- a-Nb0.4Hf0.3La0.2Ti0.1O2.1: r²SCAN+rVV10 (remark: a learned potential made the glass; this method failed its lab check; its conductivities tend to be low) κ_AF(600 K) 0.901 W/(m K)
- NaNpN2 [C2/m]: DFT (r2SCAN) CBM effective mass 5.30 mₑ
- As2Te2Se [R-3m], (01-18) surface, ending in Te over As, from the bulk band edges: r²SCAN+rVV10 surface electron affinity χ 4.41 eV
- beta-platinic oxide: DFT (r2SCAN) mean sound velocity (Debye average) 3.17 km s⁻¹, fastest elastic wave speed in any crystal direction 6.46 km s⁻¹, minimum acoustic velocity v_min over all propagation directions 1.83 km s⁻¹, longitudinal acoustic impedance of the polycrystalline aggregate 65.8 MRayl, Cahill minimum thermal conductivity κ_min at room temperature 1.12 W/(m K)
- WFe2ScN [P4/mmm]: PBEsol+DMFT maximum dynamically screened moment of a d shell in the paramagnetic state 1.395 Bohr magnetons, max. d-shell μ_inst 2.162 Bohr magnetons, effective mass enhancement 2.733
- Ho3AuO6 [P-1]: DFT (r2SCAN) m*_DOS (electrons) 2.6 mₑ, effective density of states in the conduction band at room temperature 1e+20 per cm³, energy separation between the two lowest conduction bands 3.11 eV, effective hole mass 2.1 mₑ, valence-band density-of-states effective mass 2.5 mₑ, hole effective density of states (Nv) at room temperature 9.8e+19 per cm³
- SmAg2Si2 [I4/mmm], (112) slab, Si termination above SmAg2: DFT (r2SCAN) outward relaxation of surface Si atoms relative to the slab center 0.05 Å
- P-3m1 Co2AlSi2(0001) on I-42d CdSiAs2(110): r²SCAN+rVV10 with HSE06 band edges (remark: this method failed a lab check: a barrier's change between two metals on one substrate) Schottky barrier height for electrons 0.58 eV, Schottky barrier height for holes 0.87 eV
- Rb4Cu6O5 [P31m]: r²SCAN+U enthalpy of formation -1.00 eV per atom
- MgAgGa [P-62m]: DFT (r2SCAN) partial DOS of Ag 4d states at E_F per eV and Ag atom 0.041, partial DOS of Ga 4s states at E_F per eV and Ga atom 0.067, partial DOS of Ga 4p states at E_F per eV and Ga atom 0.45
- BiMgVO5 [P2_1/c], Sn substituting for Bi (Sn_Bi): r²SCAN with HSE06 band edges (remark: further charges may be stable) ZPL energy for hole capture by the -1 charge state 2.40 eV, structural relaxation energy after a defect of charge -1 captures a hole 1.04 eV, mean phonon energy of the q → q + 1 hole-capture transition with q = -1 49 meV, S (Huang–Rhys, lower bound) for h⁺ capture at q = -1 21.2, classical hole capture barrier (q = -1) 0.45 eV, vertical emission energy for radiative hole capture by the -1 state 1.36 eV
- Ge2TeSe [Pm], H interstitial (H_i), growth conditions giving the lowest defect formation energy: r²SCAN+rVV10 with HSE06 band edges formation energy at the VBM for charge state +1 1.84 eV, formation energy at the VBM for charge state 0 1.39 eV, formation energy at the VBM for charge state -1 1.40 eV
- NiPdGa [P4/nmm]: DFT (r2SCAN) ρλ figure of merit along the worst transport axis 10.7 ×10⁻¹⁶ Ω m²
- LiSr2CeTe4 [P2/m]: r²SCAN+rVV10 average net Bader charge per Li atom 0.91 e, average net Bader charge per Sr atom 1.47 e, average net Bader charge per Ce atom 1.72 e, average net Bader charge per Te atom -1.39 e
- Ta3Mo on top of a-ZrO2: DFT (r2SCAN) (remark: a learned potential made the glass; this method failed a lab check: effective work function on HfO₂) effective work function 3.998 eV
- MgPd2Cu [Fm-3m], (110) slab, film 10.7 angstroms in thickness: DFT-PBEsol calculated band-gap energy 0.00 eV
- CaPu2Br6 [C2/m]: r²SCAN+rVV10 hole effective mass along the b axis 10 mₑ
- KAgPuCl6 [P-31c]: r²SCAN+U enthalpy of formation -1.79 eV per atom
- K3LaTh2Te6 [C2/m]: r²SCAN+rVV10 enthalpy of formation -1.50 eV per atom
- Mg2PtAg [P4/mmm]: DFT (r2SCAN) ρλ figure of merit along the worst transport axis 9.71 ×10⁻¹⁶ Ω m²
- RbPBr3 [P-1]: r²SCAN+rVV10 shifted to the HSE06 gap direct absorption edge (α = 1 μm⁻¹) 3.47 eV, calculated optical absorption onset relative to E_g 0.21 eV, direct absorption edge (α = 10 μm⁻¹) 3.64 eV, α at 589 nm (direct transitions only) 0.00 per μm, ideal solar cell efficiency for a 0.5 μm thick absorber with direct absorption only 1.3 %
- PtNO2F6 [Cmmm]: r²SCAN+D3(BJ) a-axis length 6.538 Å, unit cell dimension b 6.876 Å, c 5.538 Å, mass density 4.736 g/cm³, mean nearest-neighbour distance 1.672 Å, distance from fluorine to the closest atom in its first coordination shell 1.895 Å
- CuZnGa2 [P21/m]: DFT (r2SCAN) C44 14.6 GPa, C55 3.1 GPa, C66 60.5 GPa, C15 -4.4 GPa, C25 -5.3 GPa, C35 11.7 GPa
- HfF4·3H2O [P21/c]: r²SCAN+rVV10 fluorine 2p occupation number per atom 5.6, band center ε_2p − E_VBM of occupied F states -2.26 eV